| formula | space group | system | theory | longitudinal modulus, as AMSET was given it [GPa] |
|---|---|---|---|---|
| CuCdAuSiTe4 | I-4, no. 82 | - | strained cells' stresses (r2SCAN+rVV10) | 83 |
| chalcopyrite BeGeP2 | - | - | strained cells' stresses (r2SCAN) | 186 |
| Ni2In2O7 | Fd-3m, no. 227 | temperature: 900, bands: hse06, carriers: electrons, doping: 19 | strained cells' stresses (r2SCAN+U) | 390 |
| CaPo | P6_3/mmc, no. 194 | temperature: 900, bands: hse06, carriers: electrons, doping: 19 | strained cells' stresses (r2SCAN) | 65 |
| HgAl2GeAs4 | I-42m, no. 121 | temperature: 600, bands: hse06, carriers: electrons, doping: 19 | strained cells' stresses (r2SCAN) | 120 |
| CdZn2O3 | Cc, no. 9 | - | strained cells' stresses (r2SCAN) | 174 |
| Ag2HgSiTe4 | I-4 | temperature: 600, bands: hse06, carriers: holes, doping: 19 | strained cells' stresses (r2SCAN) | 63 |
| PdAu2Si2Se6 | Pbam, no. 55 | temperature: 900, bands: hse06, carriers: holes, doping: 19 | strained cells' stresses (r2SCAN+rVV10) | 36 |